Simulation summary

compound  symmetry  system  functional  ε⊥ (normal to the (11-20) plane) [%]
Na2ThAs2  P-3m1  +1.2% biaxial strain in the (11-20) plane  HSE06  -0.638